[r2SCAN with HSE06 band edges] olivine-type calcium thiosilicate, V_Si center, growth conditions most conducive to defect formation (remark: further charges may be stable): formation energy (EF = Eg/2) = 2.91 eV
[HSE06+BSE] silicon diselenide in Ibam, orthorhombic: ground-state direct-exciton binding energy = 0.797 eV
[r2SCAN + SOC] rubidium tetrafluoroberyllate in Pnma, orthorhombic, conduction electrons: largest ratio of power factor to scattering time at 600 K = 8.3 ×10¹⁰ W/(m K² s), largest ratio of power factor to scattering time at 900 K = 15 ×10¹⁰ W/(m K² s)
[r2SCAN with HSE06 band edges] stannite copper zinc germanium sulfide in I-42m, tetragonal, Ge_Zn center (remark: further charges may be stable): unpaired-spin count for q = +2 = 0.00, unpaired-spin count for q = +1 = 1, unpaired-spin count for q = 0 = 0.00